Calculated properties

Pt2Te3 [R-3m] by LDA -> conventional cell volume (hexagonal axes) 687.6 Å³, number of atoms in the cell 30
Co7CuNi2 [P3m1] by PBEsol -> conventional cell volume 104.6 Å³, number of atoms in the cell 10